Calculated properties

According to LDA, Sc2Cl2IBr3 (P1, #1) has an E_mix (ref. ScClI2 and ScClBr2, both C2/m) of 3.437 meV atom⁻¹.